DFT results

CuMnAsO6 (P-31c) was studied in r2SCAN+U, where its saturation magnetisation μ_0M_s equals 0.14 T and its spin polarization at EF equals 100 %.